r²SCAN + spin-orbit coupling predicts that naldrettite (Pd₂Sb) (remark: The undoped crystal's own electrons and holes change the coefficient by 10 μV/K or more up to 10²¹ per cm³ at 300 K, up to 10²¹ at 600 K and up to 10²¹ at 900 K, and the second set's often at heavier doping and lower temperature too. Those values, of which some even have their sign reversed, hang on the overlap, and on giving electrons and holes the same relaxation time. HSE06 gives these bands no gap) has a thermoelectric power of the undoped crystal parallel to the a axis at room temperature of -1 uV/K, a thermoelectric power of the undoped crystal parallel to the a axis at 600 K of 2 uV/K, a thermoelectric power of the undoped crystal parallel to the a axis at 900 K of 5 uV/K, a Seebeck coefficient along b at zero doping and T = 300 K of 4 uV/K, a Seebeck coefficient along b at zero doping and T = 600 K of 11 uV/K and a Seebeck coefficient along b at zero doping and T = 900 K of 19 uV/K. r²SCAN + spin-orbit coupling predicts that the copper tin arsenide CuSn₂As₃ (Cc, No. 9) (remark: The undoped crystal's own electrons and holes change the coefficient by 10 μV/K or more up to 10¹⁹ per cm³ at 300 K, up to 10²⁰ at 600 K and up to 10²⁰ at 900 K, and the second set's often at heavier doping and lower temperature too. Those values, of which some even have their sign reversed, hang on the overlap, and on giving electrons and holes the same relaxation time. r2SCAN can close a real gap) has an undoped Seebeck coefficient at room temperature of -50 uV/K, an undoped Seebeck coefficient at 600 K of -68 uV/K and an undoped Seebeck coefficient at 900 K of -66 uV/K. r²SCAN + spin-orbit coupling predicts that Sb₂OSeS (C2/m, No. 12) (remark: The undoped crystal's own electrons and holes change the coefficient by 10 μV/K or more up to 10¹⁸ per cm³ at 900 K, and the second set's often at heavier doping and lower temperature too. Those values hang on the gap, and on giving electrons and holes the same relaxation time. r2SCAN usually makes a gap too narrow. HSE06 gives these bands a gap of 1.57 eV) has an undoped Seebeck coefficient at 600 K of -595 uV/K and an undoped Seebeck coefficient at 900 K of -459 uV/K. r²SCAN + spin-orbit coupling gives In₂Te₂S (Imm2, No. 44) a thermoelectric power of the undoped crystal parallel to the a axis at 900 K of -493 uV/K, a Seebeck coefficient along b at zero doping and T = 900 K of -534 uV/K and a thermoelectric power of the undoped crystal parallel to the c axis at 900 K of -408 uV/K. HSE06 + spin-orbit coupling predicts that the thallium lutetium telluride TlLuTe₂ (R3̄m, No. 166) has a thermoelectric power of the undoped crystal parallel to the a axis at 600 K of 19 uV/K, a thermoelectric power of the undoped crystal parallel to the c axis at 600 K of 544 uV/K and a thermoelectric power of the undoped crystal parallel to the c axis at 900 K of 367 uV/K. HSE06 + spin-orbit coupling gives SnCdAg₂Te₃S (Cm, No. 8) an undoped Seebeck coefficient at room temperature of -469 uV/K, an undoped Seebeck coefficient at 600 K of -278 uV/K and an undoped Seebeck coefficient at 900 K of -193 uV/K. HSE06 + spin-orbit coupling predicts that Cu2In2SeS3 (C2) has an intrinsic Seebeck coefficient along the direction of highest electrical conductivity at 600 K of -618 uV/K, an intrinsic Seebeck coefficient along the direction of highest electrical conductivity at 900 K of -393 uV/K, an undoped Seebeck coefficient along the second-best conducting direction at 600 K of -599 uV/K, an undoped Seebeck coefficient along the second-best conducting direction at 900 K of -385 uV/K, an undoped Seebeck coefficient along the third-best conducting direction at 600 K of -602 uV/K and an undoped Seebeck coefficient along the third-best conducting direction at 900 K of -370 uV/K. r²SCAN + spin-orbit coupling gives the cesium gold oxide Cs₇Au₅O₂ (Immm, No. 71) (remark: The undoped crystal's own electrons and holes change the coefficient by 10 μV/K or more up to 10¹⁹ per cm³ at 900 K, and the second set's often at heavier doping and lower temperature too. Those values, of which some even have their sign reversed, hang on the gap, and on giving electrons and holes the same relaxation time. r2SCAN usually makes a gap too narrow. HSE06 gives these bands a gap of 1.71 eV) an undoped Seebeck coefficient at 600 K of -721 uV/K and an undoped Seebeck coefficient at 900 K of -533 uV/K. r²SCAN + spin-orbit coupling predicts that the tantalum sulfide Ta₃S₅ (P1, No. 1) (remark: The undoped crystal's own electrons and holes change the coefficient by 10 μV/K or more up to 10²⁰ per cm³ at 300 K, up to 10²⁰ at 600 K and up to 10²⁰ at 900 K, and the second set's often at heavier doping and lower temperature too. Those values hang on the overlap, and on giving electrons and holes the same relaxation time. r2SCAN can close a real gap. HSE06 gives these bands no gap) has an undoped Seebeck coefficient at room temperature of 6 uV/K, an undoped Seebeck coefficient at 600 K of 22 uV/K and an undoped Seebeck coefficient at 900 K of 47 uV/K. r²SCAN + spin-orbit coupling predicts that Al₂ScCON (R3̄m, No. 166) (remark: The undoped crystal's own electrons and holes change the coefficient by 10 μV/K or more up to 10¹⁹ per cm³ at 600 K and up to 10²⁰ at 900 K, and the second set's often at heavier doping and lower temperature too. Those values hang on the gap, and on giving electrons and holes the same relaxation time. r2SCAN usually makes a gap too narrow. HSE06 gives these bands a gap of 1.08 eV) has a thermoelectric power of the undoped crystal parallel to the a axis at room temperature of 413 uV/K, a thermoelectric power of the undoped crystal parallel to the a axis at 600 K of 232 uV/K, a thermoelectric power of the undoped crystal parallel to the a axis at 900 K of 157 uV/K, a thermoelectric power of the undoped crystal parallel to the c axis at room temperature of -895 uV/K, a thermoelectric power of the undoped crystal parallel to the c axis at 600 K of -517 uV/K and a thermoelectric power of the undoped crystal parallel to the c axis at 900 K of -390 uV/K. r²SCAN + spin-orbit coupling gives SrIn₂ intermetallic (P6₃/mmc, No. 194) (remark: The undoped crystal's own electrons and holes change the coefficient by 10 μV/K or more up to 10²⁰ per cm³ at 300 K, up to 10²⁰ at 600 K and up to 10²⁰ at 900 K, and the second set's often at heavier doping and lower temperature too. Those values, of which some even have their sign reversed, hang on the overlap, and on giving electrons and holes the same relaxation time. r2SCAN can close a real gap. HSE06 gives these bands no gap) a thermoelectric power of the undoped crystal parallel to the a axis at room temperature of -27 uV/K, a thermoelectric power of the undoped crystal parallel to the a axis at 600 K of -54 uV/K, a thermoelectric power of the undoped crystal parallel to the a axis at 900 K of -71 uV/K and a thermoelectric power of the undoped crystal parallel to the c axis at room temperature of 8 uV/K. r²SCAN + spin-orbit coupling predicts that Bi₂SeS₂ (Immm, No. 71) (remark: The undoped crystal's own electrons and holes change the coefficient by 10 μV/K or more up to 10¹⁹ per cm³ at 600 K and up to 10²⁰ at 900 K, and the second set's often at heavier doping and lower temperature too. Those values, of which some even have their sign reversed, hang on the gap, and on giving electrons and holes the same relaxation time. r2SCAN usually makes a gap too narrow. HSE06 gives these bands a gap of 0.41 eV) has an undoped Seebeck coefficient at room temperature of 6 uV/K, an undoped Seebeck coefficient at 600 K of -43 uV/K and an undoped Seebeck coefficient at 900 K of -69 uV/K. r²SCAN + spin-orbit coupling predicts that the potassium telluride K₅Te₃ (I4/m, No. 87) (remark: The undoped crystal's own electrons and holes change the coefficient by 10 μV/K or more up to 10¹⁹ per cm³ at 300 K, up to 10²¹ at 600 K and up to 10²¹ at 900 K, and the second set's often at heavier doping and lower temperature too. Those values, of which some even have their sign reversed, hang on the gap, and on giving electrons and holes the same relaxation time. r2SCAN usually makes a gap too narrow. HSE06 gives these bands a gap of 0.75 eV; The holes are so heavy that they may hop rather than move in bands, which the calculation assumes) has an undoped Seebeck coefficient at room temperature of -569 uV/K, an undoped Seebeck coefficient at 600 K of -303 uV/K and an undoped Seebeck coefficient at 900 K of -211 uV/K. HSE06 + spin-orbit coupling gives RuAl2 (Fddd) a thermoelectric power of the undoped crystal parallel to the c axis at room temperature of 230 uV/K, a thermoelectric power of the undoped crystal parallel to the c axis at 600 K of 58 uV/K and a thermoelectric power of the undoped crystal parallel to the c axis at 900 K of -9 uV/K. HSE06 + spin-orbit coupling gives SrGaSbO (P63mc) a thermoelectric power of the undoped crystal parallel to the a axis at 900 K of -47 uV/K. r²SCAN + spin-orbit coupling gives the lead tin telluride PbSn₃Te₄ (Pm3̄m, No. 221) (remark: The undoped crystal's own electrons and holes change the coefficient by 10 μV/K or more up to 10¹⁹ per cm³ at 300 K, up to 10¹⁹ at 600 K and up to 10²⁰ at 900 K, and the second set's often at heavier doping and lower temperature too. Those values hang on the overlap, and on giving electrons and holes the same relaxation time. r2SCAN can close a real gap. HSE06 gives these bands no gap) an undoped Seebeck coefficient at room temperature of 0 uV/K, an undoped Seebeck coefficient at 600 K of 58 uV/K and an undoped Seebeck coefficient at 900 K of 96 uV/K. r²SCAN + spin-orbit coupling gives the indium aluminum arsenide In₂AlAs₃ (I4̄m2, No. 119) (remark: The undoped crystal's own electrons and holes change the coefficient by 10 μV/K or more up to 10¹⁸ per cm³ at 900 K, and the second set's often at heavier doping and lower temperature too. Those values hang on the gap, and on giving electrons and holes the same relaxation time. r2SCAN usually makes a gap too narrow. HSE06 gives these bands a gap of 1.03 eV) a thermoelectric power of the undoped crystal parallel to the a axis at 600 K of -483 uV/K, a thermoelectric power of the undoped crystal parallel to the a axis at 900 K of -318 uV/K, a thermoelectric power of the undoped crystal parallel to the c axis at 600 K of -484 uV/K and a thermoelectric power of the undoped crystal parallel to the c axis at 900 K of -308 uV/K. r²SCAN + spin-orbit coupling gives AgCuO2 (C2/m) (remark: The undoped crystal's own electrons and holes change the coefficient by 10 μV/K or more up to 10²⁰ per cm³ at 300 K, up to 10²¹ at 600 K and up to 10²¹ at 900 K, and the second set's often at heavier doping and lower temperature too. Those values, of which some even have their sign reversed, hang on the overlap, and on giving electrons and holes the same relaxation time. r2SCAN can close a real gap. HSE06 gives these bands a gap of 0.83 eV) an intrinsic Seebeck coefficient along the direction of highest electrical conductivity at room temperature of 20 uV/K, an intrinsic Seebeck coefficient along the direction of highest electrical conductivity at 600 K of 27 uV/K, an intrinsic Seebeck coefficient along the direction of highest electrical conductivity at 900 K of 25 uV/K, an undoped Seebeck coefficient along the second-best conducting direction at room temperature of -135 uV/K, an undoped Seebeck coefficient along the second-best conducting direction at 600 K of -141 uV/K and an undoped Seebeck coefficient along the second-best conducting direction at 900 K of -138 uV/K. HSE06 + spin-orbit coupling predicts that Ag2BiScS4 (P2/m) has an intrinsic Seebeck coefficient along the direction of highest electrical conductivity at 600 K of 582 uV/K, an intrinsic Seebeck coefficient along the direction of highest electrical conductivity at 900 K of 383 uV/K, an undoped Seebeck coefficient along the second-best conducting direction at 600 K of -434 uV/K, an undoped Seebeck coefficient along the second-best conducting direction at 900 K of -91 uV/K, an undoped Seebeck coefficient along the third-best conducting direction at 600 K of 424 uV/K and an undoped Seebeck coefficient along the third-best conducting direction at 900 K of 346 uV/K. r²SCAN + spin-orbit coupling gives the lanthanum gold oxide LaAuO (P4/nmm, No. 129) (remark: The undoped crystal's own electrons and holes change the coefficient by 10 μV/K or more up to 10¹⁹ per cm³ at 600 K and up to 10²⁰ at 900 K, and the second set's often at heavier doping and lower temperature too. Those values, of which some even have their sign reversed, hang on the gap, and on giving electrons and holes the same relaxation time. r2SCAN usually makes a gap too narrow. HSE06 gives these bands a gap of 0.34 eV) a thermoelectric power of the undoped crystal parallel to the a axis at room temperature of -778 uV/K, a thermoelectric power of the undoped crystal parallel to the a axis at 600 K of -419 uV/K, a thermoelectric power of the undoped crystal parallel to the a axis at 900 K of -272 uV/K, a thermoelectric power of the undoped crystal parallel to the c axis at room temperature of 889 uV/K, a thermoelectric power of the undoped crystal parallel to the c axis at 600 K of 529 uV/K and a thermoelectric power of the undoped crystal parallel to the c axis at 900 K of 408 uV/K. HSE06 + spin-orbit coupling predicts that the strontium yttrium gold selenide SrYAuSe₃ (P2₁/m, No. 11) has an intrinsic Seebeck coefficient along the direction of highest electrical conductivity at 600 K of 76 uV/K, an intrinsic Seebeck coefficient along the direction of highest electrical conductivity at 900 K of 53 uV/K, an undoped Seebeck coefficient along the second-best conducting direction at 600 K of -707 uV/K, an undoped Seebeck coefficient along the second-best conducting direction at 900 K of -541 uV/K, an undoped Seebeck coefficient along the third-best conducting direction at 600 K of -163 uV/K and an undoped Seebeck coefficient along the third-best conducting direction at 900 K of -71 uV/K. r²SCAN + spin-orbit coupling predicts that Rb₂TeSe₂ (Cmc2₁, No. 36) (remark: The undoped crystal's own electrons and holes change the coefficient by 10 μV/K or more up to 10¹⁹ per cm³ at 900 K, and the second set's often at heavier doping and lower temperature too. Those values hang on the gap, and on giving electrons and holes the same relaxation time. r2SCAN usually makes a gap too narrow. HSE06 gives these bands a gap of 1.41 eV) has a thermoelectric power of the undoped crystal parallel to the a axis at 600 K of -676 uV/K, a thermoelectric power of the undoped crystal parallel to the a axis at 900 K of -495 uV/K, a Seebeck coefficient along b at zero doping and T = 600 K of 884 uV/K, a Seebeck coefficient along b at zero doping and T = 900 K of 634 uV/K, a thermoelectric power of the undoped crystal parallel to the c axis at 600 K of -446 uV/K and a thermoelectric power of the undoped crystal parallel to the c axis at 900 K of -357 uV/K. r²SCAN + spin-orbit coupling predicts that CaP2 (P21/c) (remark: The undoped crystal's own electrons and holes change the coefficient by 10 μV/K or more up to 10¹⁸ per cm³ at 900 K, and the second set's often at heavier doping and lower temperature too. Those values hang on the gap, and on giving electrons and holes the same relaxation time. r2SCAN usually makes a gap too narrow. HSE06 gives these bands a gap of 1.52 eV) has an intrinsic Seebeck coefficient along the direction of highest electrical conductivity at 600 K of 194 uV/K, an intrinsic Seebeck coefficient along the direction of highest electrical conductivity at 900 K of 104 uV/K, an undoped Seebeck coefficient along the second-best conducting direction at 600 K of 208 uV/K, an undoped Seebeck coefficient along the second-best conducting direction at 900 K of 127 uV/K, an undoped Seebeck coefficient along the third-best conducting direction at 600 K of -426 uV/K and an undoped Seebeck coefficient along the third-best conducting direction at 900 K of -293 uV/K. HSE06 + spin-orbit coupling gives Ag2InAlSe4 (I-4) a thermoelectric power of the undoped crystal parallel to the a axis at 900 K of -682 uV/K and a thermoelectric power of the undoped crystal parallel to the c axis at 900 K of -672 uV/K.